{"compound": "Sn5C3Si2", "space_group": "Cm, no. 8", "method": "r2SCAN", "computed energy gap [eV]": 0.00}
{"compound": "ScZrC", "space_group": "P21/c, no. 14", "method": "r2SCAN", "absolute value of the nuclear quadrupole coupling constant of zirconium [MHz]": 8.96, "highest zero-field quadrupole resonance frequency of the Zr nuclei [MHz]": 2.57, "main component Vzz of the EFG tensor at C [×10²¹ V/m²]": 0.95, "quadrupole asymmetry parameter for carbon": 0.58}
{"compound": "HfCl4", "space_group": "P2/c, no. 13", "method": "r²SCAN+rVV10", "cohesive energy with SOC [eV atom⁻¹]": 4.46, "experimental value": "cohesive energy 4.33 eV per atom (heats of formation)"}
{"compound": "YFe2Si2", "space_group": "I4/mmm, no. 139", "method": "r2SCAN", "root-mean-square displacement of Y along one axis at 0 K [Å]": 0.036, "root-mean-square displacement of Fe along one axis at 0 K [Å]": 0.042, "root-mean-square displacement of Si along one axis at 0 K [Å]": 0.047}